Calculated properties

At the r²SCAN+rVV10 level, B1 ThSe(100) on a zircon-type HfSiO4(110) substrate shows a minimum interfacial distance of 2.34 Å and a dipole-induced potential shift at the interface of -1.16 eV.

At the r²SCAN+rVV10 level, tetragonal MoSi2(101) on a wurtz-stannite AgCd2GaS4(010) substrate shows a minimum interfacial distance of 2.18 Å and a dipole-induced potential shift at the interface of 0.15 eV.

At the r²SCAN+rVV10 level, cubic Ge(110) on an orthorhombic BaAu2P4(001) substrate shows a minimum interfacial distance of 2.35 Å.

According to r²SCAN+rVV10, Fm-3m Rh2P(111) on P63/m Ca5P3O12F(11-20) has a minimum interfacial distance of 2.15 Å and a dipole-induced potential shift at the interface of 1.10 eV.

At the r²SCAN+rVV10 level, L12 ScRh3(100) on a B1 KF(100) substrate shows a minimum interfacial distance of 2.27 Å and a dipole-induced potential shift at the interface of 4.26 eV.

At the r²SCAN+rVV10 level, orthorhombic WP2(010) on a stannite-type Ag2ZnSnS4(103) substrate shows a minimum interfacial distance of 2.06 Å and a dipole-induced potential shift at the interface of -0.08 eV.

According to r²SCAN+rVV10, monoclinic Ni3Sn4(001) on a tetragonal Cu2CdGeSe4(001) substrate has a minimum interfacial distance of 2.43 Å and a dipole-induced potential shift at the interface of -0.06 eV.

According to r²SCAN+rVV10, orthorhombic ScGe2(010) on a triclinic CaGe2O5(010) substrate has a minimum interfacial distance of 1.95 Å and a dipole-induced potential shift at the interface of -1.62 eV.

At the r²SCAN+rVV10 level, P42/mnm TaO2(100) on I4/mmm SrO2(001) shows a minimum interfacial distance of 2.45 Å and a dipole-induced potential shift at the interface of -0.08 eV.

At the r²SCAN+rVV10 level, hexagonal Ti3Se4(10-10) on a cubic CaO(100) substrate shows a minimum interfacial distance of 1.91 Å.

According to r²SCAN+rVV10, cubic Ir(100) on a chalcopyrite MgGeAs2(001) substrate has a minimum interfacial distance of 2.47 Å and a dipole-induced potential shift at the interface of 0.649 eV.

At the r²SCAN+rVV10 level, R-3m PtCoO2(01-12) on F-43m SiC(110) shows a minimum interfacial distance of 1.72 Å and a dipole-induced potential shift at the interface of -0.0574 eV.